r2SCAN+U+rVV10 gives Fe9(OH)27·5H2O in P1, triclinic a D_calc of 2.80 g/cm3 and an energy relative to the most stable decomposition products of 47 meV/atom.
r2SCAN+rVV10 gives C2/c BiO2(111) on R-3m TlSbTe2(0001) an ideal work of separation (W_sep) of 0.67 J m⁻², a shortest nearest-neighbour distance across the interface of 2.16 Å and an interfacial dipole shift of 2.17 eV.
DFT-r2SCAN gives SrCu2(BO3)2 in I-42m (at 300 K) a frequency at 50% cumulative lattice thermal conductivity for 100 nm grains of 126 1/cm and a frequency at 90% cumulative lattice thermal conductivity for 100 nm grains of 412 1/cm.
r2SCAN with HSE06 band edges predicts that interstitial S in HgZn2S3 in Fdd2 has a no-phonon line energy for electron trapping by the defect in charge state +1 of 1.51 eV, a relaxation energy for electron capture in charge state +1 of 0.56 eV, an emission peak energy for radiative electron capture in charge state +1 of 0.96 eV and a full width at half maximum of the emission band at 300 K for electron capture at charge +1 of 0.42 eV.
DFT-r2SCAN gives the lanthanum palladium silicide La2Pd3Si2 in C2/m, monoclinic a n(Si 3p) per atom summed over filled states of 2.8 and a Si 3p-band center vs. EF (occupied states) of -3.02 eV.
DFT-r2SCAN gives ZrNiRuIn intermetallic in F-43m, cubic a Zr 4d partial density of states at the Fermi level per eV per Zr atom of 0.51, a Ni 3d partial density of states at the Fermi level per eV per Ni atom of 0.76, a Ru 4d partial density of states at the Fermi level per eV per Ru atom of 0.63, an In 5s partial density of states at the Fermi level per eV per In atom of 0.019 and an In 5p partial density of states at the Fermi level per eV per In atom of 0.30.
DFT-r2SCAN predicts that the lithium terbium copper phosphide LiTbCu2P2 in P-3m1, trigonal has an E_form of -0.92 eV per atom.
DFT-r2SCAN gives lanthanum fluoride selenide in P6_3/mmc, hexagonal an rms vibrational amplitude of lanthanum along a single axis at T = 0 K of 0.035 Å, an rms vibrational amplitude of selenium along a single axis at T = 0 K of 0.043 Å and an rms vibrational amplitude of fluorine along a single axis at T = 0 K of 0.061 Å.
DFT-HSE06 predicts that Ag2HgSiSe4 in Pmn2_1, orthorhombic has a calculated smallest valence-to-conduction band gap at the same k-point of 1.034 eV.
DFT-r2SCAN gives Sr2Zn2O2TeSe in P3m1 a mean Sr on-site force constant of 99 N/m, a mean Zn on-site force constant of 126 N/m, a mean O on-site force constant of 142 N/m, a mean Te on-site force constant of 109 N/m and a mean Se on-site force constant of 93 N/m.
DFT-r2SCAN predicts that WMoCr2 intermetallic in P4/mmm, tetragonal has an average interband contribution to Im(ε) in the 800–2500 nm range of 39.
DFT-r2SCAN predicts that Sc2IrPt intermetallic in P4/mmm, tetragonal has a C11 of 258 GPa, a C12 of 110 GPa, a C13 of 129 GPa, a C33 of 234 GPa, a C44 of 68.2 GPa and a C66 of 10.9 GPa.